Computed values

Q: What does r2SCAN+rVV10 give for germanium monoarsenide [R-3m]?
A: The shortest Ge–Ge distance is 2.44 Å and the minimum Ge–As interatomic distance is 2.45 Å.

Q: What does r2SCAN+rVV10 give for FrI2K [R-3m]?
A: The minimum K–I interatomic distance is 3.54 Å and the minimum Fr–I interatomic distance is 3.87 Å.

Q: What does r2SCAN+U give for divanadium trioxide [P-1]?
A: The minimum V–O interatomic distance is 1.89 Å.

Task: estimate the r2SCAN+rVV10 result for Se3V2 [C2/m].
Answer: minimum V–Se interatomic distance 2.45 Å

Task: estimate the r2SCAN result for ordered Ga0.75Al0.25 [Cmmm].
Answer: minimum Ga–Al interatomic distance 2.88 Å and shortest Ga–Ga distance 2.88 Å

Q: What does r2SCAN give for HoNaO12P4 [P2_1/c]?
A: The minimum P–O interatomic distance is 1.48 Å, the minimum Ho–O interatomic distance is 2.29 Å and the minimum Na–O interatomic distance is 2.35 Å.

Task: estimate the r2SCAN result for CrCu5Ga2 [P4/mmm].
Answer: shortest Cu–Cu distance 2.52 Å, minimum Cu–Ga interatomic distance 2.52 Å and minimum Cr–Cu interatomic distance 2.62 Å

Task: estimate the r2SCAN result for FeCo7Ir2 [P-1].
Answer: shortest Co–Co distance 2.49 Å, minimum Co–Ir interatomic distance 2.53 Å and minimum Fe–Co interatomic distance 2.54 Å

Q: What does r2SCAN give for AlNaSe2 [C2/c]?
A: The minimum Al–Se interatomic distance is 2.38 Å and the minimum Na–Se interatomic distance is 2.98 Å.

Q: What does r2SCAN+rVV10 give for Rb3KU2Te6 [C2/m]?
A: The minimum U–Te interatomic distance is 2.92 Å, the minimum K–Te interatomic distance is 3.42 Å and the minimum Rb–Te interatomic distance is 3.51 Å.

Task: estimate the r2SCAN result for Ti5NbRu6 [Immm].
Answer: minimum Ti–Ru interatomic distance 2.64 Å and minimum Nb–Ru interatomic distance 2.68 Å

Task: estimate the r2SCAN result for Ce2N6NdTb3 [C2/m].
Answer: minimum Tb–N interatomic distance 2.45 Å, minimum Ce–N interatomic distance 2.50 Å and minimum Nd–N interatomic distance 2.56 Å

Q: What does r2SCAN give for Ni2S [Cmc21]?
A: The minimum Ni–S interatomic distance is 2.13 Å.

Q: What does r2SCAN give for FeTa2W [Fm-3m]?
A: The minimum Ta–Fe interatomic distance is 2.73 Å and the minimum Ta–W interatomic distance is 2.73 Å.

Task: estimate the r2SCAN result for pyrochlore lutetium dititanate [Fd-3m].
Answer: minimum Ti–O interatomic distance 1.95 Å and minimum Lu–O interatomic distance 2.16 Å

Task: estimate the r2SCAN result for Y5As4S [Immm].
Answer: minimum Y–As interatomic distance 2.85 Å and minimum Y–S interatomic distance 2.88 Å

Task: estimate the r2SCAN result for RaZrN2 [P4/nmm].
Answer: minimum Zr–N interatomic distance 1.99 Å and minimum Ra–N interatomic distance 2.93 Å

Q: What does r2SCAN give for Ta6NbFe5 [Immm]?
A: The minimum Ta–Fe interatomic distance is 2.62 Å and the minimum Ta–Nb interatomic distance is 2.72 Å.

Q: What does r2SCAN give for YMg14Sb [Amm2]?
A: The shortest Mg–Mg distance is 3.09 Å and the minimum Y–Sb interatomic distance is 3.14 Å.

Task: estimate the r2SCAN result for NaYCd2O4 [I4/mmm].
Answer: minimum Y–O interatomic distance 2.27 Å, minimum Na–O interatomic distance 2.33 Å and minimum Cd–O interatomic distance 2.34 Å

Task: estimate the r2SCAN result for AlSr2Zn5 [Cmcm].
Answer: shortest Zn–Zn distance 2.58 Å, minimum Zn–Al interatomic distance 2.62 Å and minimum Sr–Zn interatomic distance 3.20 Å

Task: estimate the r2SCAN result for Pt2Sc2O7 [Fd-3m].
Answer: minimum Pt–O interatomic distance 2.00 Å and minimum Sc–O interatomic distance 2.13 Å

Q: What does r2SCAN+rVV10 give for CoIn2LaTe [P4/mmm]?
A: The minimum Co–In interatomic distance is 2.48 Å, the minimum La–Co interatomic distance is 2.55 Å and the minimum La–Te interatomic distance is 3.51 Å.

Task: estimate the r2SCAN result for IrP3Si3 [P2_1].
Answer: minimum Si–P interatomic distance 2.23 Å and minimum Ir–Si interatomic distance 2.31 Å